[r²SCAN] Sr4Ti3Nb2O15 (space group R-3m): n(Ti 3d) per atom summed over filled states = 2.0, occupied Ti 3d band centre relative to the VBM = -3.31 eV, n(Nb 4d) per atom summed over filled states = 2.5, occupied Nb 4d band centre relative to the VBM = -3.99 eV, n(O 2p) per atom summed over filled states = 5.0, occupied O 2p band centre relative to the VBM = -2.33 eV
[r²SCAN+rVV10] Rb2PH (space group Pnma): n(Rb 4p) per atom summed over filled states = 6.0, occupied Rb 4p band centre relative to the VBM = -11.59 eV, n(P 3p) per atom summed over filled states = 4.5, occupied P 3p band centre relative to the VBM = -0.89 eV, n(H 1s) per atom summed over filled states = 1.1, occupied H 1s band centre relative to the VBM = -6.62 eV
[r²SCAN+rVV10] rhombohedral CsNpTeSe (space group R3m, no. 160): n(Cs 5p) per atom summed over filled states = 6.0, occupied Cs 5p band centre relative to the VBM = -9.60 eV, n(Np 6d) per atom summed over filled states = 1.9, n(Np 5f) per atom summed over filled states = 4.2, occupied Np 5f band centre relative to the VBM = -0.72 eV, n(Te 5s) per atom summed over filled states = 1.7
[r²SCAN+rVV10] monoclinic HgZrI4 (space group C2/c, no. 15): n(Hg 5d) per atom summed over filled states = 10, occupied Hg 5d band centre relative to the VBM = -4.49 eV, n(Zr 4d) per atom summed over filled states = 2.7, n(I 5p) per atom summed over filled states = 5.2, occupied I 5p band centre relative to the VBM = -2.22 eV
[r²SCAN] UIrSi3 (space group I4mm): n(U 6d) per atom summed over filled states = 2.7, band center ε_6d − EF of occupied U states = -3.98 eV, n(U 5f) per atom summed over filled states = 3.1, band center ε_5f − EF of occupied U states = -0.60 eV, n(Ir 5d) per atom summed over filled states = 8.0, band center ε_5d − EF of occupied Ir states = -4.09 eV
[r²SCAN+rVV10] TlOsOCl4 (space group C2/m): n(Tl 6s) per atom summed over filled states = 1.9, occupied Tl 6s band centre relative to the VBM = -3.70 eV, n(Tl 6p) per atom summed over filled states = 0.6, occupied Tl 6p band centre relative to the VBM = -3.45 eV, n(Os 5d) per atom summed over filled states = 5.7, occupied Os 5d band centre relative to the VBM = -4.22 eV
[r²SCAN+rVV10] orthorhombic BaSr2As4 (space group Fdd2, no. 43): n(Ba 5p) per atom summed over filled states = 6.0, occupied Ba 5p band centre relative to the VBM = -13.02 eV, n(As 4s) per atom summed over filled states = 1.7, occupied As 4s band centre relative to the VBM = -9.93 eV, n(As 4p) per atom summed over filled states = 4.2, occupied As 4p band centre relative to the VBM = -1.96 eV
[r²SCAN] orthorhombic Ba2Eu2ZnPtO8 (space group Pnma, no. 62): n(Zn 3d) per atom summed over filled states = 9.9, occupied Zn 3d band centre relative to the VBM = -5.42 eV, n(Pt 5d) per atom summed over filled states = 7.6, occupied Pt 5d band centre relative to the VBM = -3.66 eV, n(O 2p) per atom summed over filled states = 5.0, occupied O 2p band centre relative to the VBM = -2.62 eV
[r²SCAN] ZrAgAuZn (space group F-43m): n(Zn 3d) per atom summed over filled states = 10, band center ε_3d − EF of occupied Zn states = -7.39 eV
[r²SCAN] monoclinic Ta8WMo2 (space group C2/m, no. 12): n(Ta 5d) per atom summed over filled states = 4.0, band center ε_5d − EF of occupied Ta states = -1.94 eV, n(W 5d) per atom summed over filled states = 5.0, band center ε_5d − EF of occupied W states = -1.96 eV, n(Mo 4d) per atom summed over filled states = 5.4, band center ε_4d − EF of occupied Mo states = -1.95 eV
[r²SCAN] monoclinic Zr2IrAs (space group P21/m, no. 11): n(Zr 4d) per atom summed over filled states = 3.0, band center ε_4d − EF of occupied Zr states = -2.52 eV, n(Ir 5d) per atom summed over filled states = 7.9, band center ε_5d − EF of occupied Ir states = -3.23 eV, n(As 4s) per atom summed over filled states = 1.6, band center ε_4s − EF of occupied As states = -12.04 eV
[r²SCAN+rVV10] RbSCN (space group Pnma): n(Rb 4p) per atom summed over filled states = 6.0, occupied Rb 4p band centre relative to the VBM = -9.34 eV, n(C 2p) per atom summed over filled states = 2.1, occupied C 2p band centre relative to the VBM = -3.62 eV, n(N 2p) per atom summed over filled states = 3.8, occupied N 2p band centre relative to the VBM = -2.82 eV
[r²SCAN+U] SrCoO3 (space group Cmc21): n(Co 3d) per atom summed over filled states = 6.8, band center ε_3d − EF of occupied Co states = -5.00 eV, n(O 2p) per atom summed over filled states = 5.1, band center ε_2p − EF of occupied O states = -2.54 eV
[r²SCAN+rVV10] Y6Ir2Te3Se (space group C2/m): n(Te 5p) per atom summed over filled states = 4.6, band center ε_5p − EF of occupied Te states = -3.54 eV, n(Se 4p) per atom summed over filled states = 4.7, band center ε_4p − EF of occupied Se states = -4.63 eV
[r²SCAN] tetragonal Cs2TlCd2F7 (space group I4/mmm, no. 139): n(Cs 5p) per atom summed over filled states = 5.9, occupied Cs 5p band centre relative to the VBM = -5.59 eV, n(Tl 6s) per atom summed over filled states = 1.9, occupied Tl 6s band centre relative to the VBM = -1.86 eV, n(Tl 6p) per atom summed over filled states = 0.4, occupied Tl 6p band centre relative to the VBM = -2.25 eV
[r²SCAN] Ca3Cu4Ge4 (space group Immm): n(Cu 3d) per atom summed over filled states = 9.7, band center ε_3d − EF of occupied Cu states = -3.29 eV, n(Ge 4s) per atom summed over filled states = 1.6, band center ε_4s − EF of occupied Ge states = -8.65 eV, n(Ge 4p) per atom summed over filled states = 3.7, band center ε_4p − EF of occupied Ge states = -2.61 eV
[r²SCAN] cubic NbFeRuGa (space group F-43m, no. 216): n(Ga 4s) per atom summed over filled states = 1.1, occupied Ga 4s band centre relative to the VBM = -7.91 eV, n(Ga 4p) per atom summed over filled states = 2.4, occupied Ga 4p band centre relative to the VBM = -3.96 eV
[r²SCAN] TiCo2Au (space group P4/mmm): n(Ti 3d) per atom summed over filled states = 2.9, band center ε_3d − EF of occupied Ti states = -2.76 eV, n(Co 3d) per atom summed over filled states = 7.9, band center ε_3d − EF of occupied Co states = -2.19 eV, n(Au 5d) per atom summed over filled states = 9.5, band center ε_5d − EF of occupied Au states = -6.22 eV
[r²SCAN] KCd2IO6 (space group R3): n(K 3p) per atom summed over filled states = 6.0, occupied K 3p band centre relative to the VBM = -11.11 eV, n(Cd 4d) per atom summed over filled states = 9.9, occupied Cd 4d band centre relative to the VBM = -6.40 eV, n(I 5p) per atom summed over filled states = 1.4, occupied I 5p band centre relative to the VBM = -5.79 eV
[r²SCAN] Y2ScGa (space group P4/mmm): n(Ga 4p) per atom summed over filled states = 2.3, band center ε_4p − EF of occupied Ga states = -1.82 eV
[r²SCAN+rVV10] C2H24Co2N22O8 (space group P-1): n(N 2p) per atom summed over filled states = 3.5, occupied N 2p band centre relative to the VBM = -5.11 eV, n(H 1s) per atom summed over filled states = 0.5, occupied H 1s band centre relative to the VBM = -6.72 eV
[r²SCAN] rhombohedral La2Zn15Ga2 (space group R-3m, no. 166): n(Ga 4s) per atom summed over filled states = 1.4, band center ε_4s − EF of occupied Ga states = -6.83 eV, n(Ga 4p) per atom summed over filled states = 3.1, band center ε_4p − EF of occupied Ga states = -3.90 eV
[r²SCAN] orthorhombic GaSnO(BO3) (space group Pnma, no. 62): n(Ga 4s) per atom summed over filled states = 0.5, occupied Ga 4s band centre relative to the VBM = -7.36 eV, n(Ga 4p) per atom summed over filled states = 0.8, occupied Ga 4p band centre relative to the VBM = -5.45 eV, n(Sn 5s) per atom summed over filled states = 1.6, occupied Sn 5s band centre relative to the VBM = -4.07 eV
[r²SCAN+rVV10] triclinic C6H3B3F9K3 (space group P-1, no. 2): n(H 1s) per atom summed over filled states = 0.7, occupied H 1s band centre relative to the VBM = -4.72 eV, n(F 2p) per atom summed over filled states = 5.6, occupied F 2p band centre relative to the VBM = -4.27 eV
[r²SCAN] Sr3Mg2In (space group P-3m1): n(In 5s) per atom summed over filled states = 1.7, band center ε_5s − EF of occupied In states = -5.05 eV, n(In 5p) per atom summed over filled states = 3.5, band center ε_5p − EF of occupied In states = -1.01 eV
[r²SCAN] hexagonal Hf2AlB6 (space group P6/mmm, no. 191): n(Hf 5d) per atom summed over filled states = 3.1, band center ε_5d − EF of occupied Hf states = -4.23 eV, n(Al 3p) per atom summed over filled states = 1.4, band center ε_3p − EF of occupied Al states = -7.62 eV, n(B 2p) per atom summed over filled states = 2.6, band center ε_2p − EF of occupied B states = -5.35 eV
[r²SCAN+U] Ag2NiF4 (space group Pbam): n(Ag 4d) per atom summed over filled states = 9.9, occupied Ag 4d band centre relative to the VBM = -1.12 eV, n(Ni 3d) per atom summed over filled states = 8.2, occupied Ni 3d band centre relative to the VBM = -2.50 eV, n(F 2p) per atom summed over filled states = 5.7, occupied F 2p band centre relative to the VBM = -3.95 eV
[r²SCAN] monoclinic KYP4O12 (potassium yttrium polyphosphate) (space group P21, no. 4): n(O 2p) per atom summed over filled states = 5.0, occupied O 2p band centre relative to the VBM = -2.89 eV
[r²SCAN+rVV10] orthorhombic RaAtBr (space group Pnma, no. 62): n(At 6p) per atom summed over filled states = 5.7, occupied At 6p band centre relative to the VBM = -0.97 eV, n(Br 4p) per atom summed over filled states = 5.8, occupied Br 4p band centre relative to the VBM = -2.02 eV
[r²SCAN] monoclinic K4V2O7 (tetrapotassium divanadate) (space group C2/m, no. 12): n(K 3p) per atom summed over filled states = 6.0, occupied K 3p band centre relative to the VBM = -11.51 eV, n(V 3d) per atom summed over filled states = 3.0, occupied V 3d band centre relative to the VBM = -2.65 eV, n(O 2p) per atom summed over filled states = 4.9, occupied O 2p band centre relative to the VBM = -1.60 eV
[r²SCAN] monoclinic Au4GaBi (space group C2/m, no. 12): n(Au 5d) per atom summed over filled states = 9.7, band center ε_5d − EF of occupied Au states = -4.58 eV, n(Ga 4s) per atom summed over filled states = 1.3, band center ε_4s − EF of occupied Ga states = -7.21 eV, n(Ga 4p) per atom summed over filled states = 2.4, band center ε_4p − EF of occupied Ga states = -4.31 eV
[r²SCAN] SrRuSi3 (space group I4mm): n(Ru 4d) per atom summed over filled states = 7.7, band center ε_4d − EF of occupied Ru states = -2.48 eV, n(Si 3p) per atom summed over filled states = 2.8, band center ε_3p − EF of occupied Si states = -3.36 eV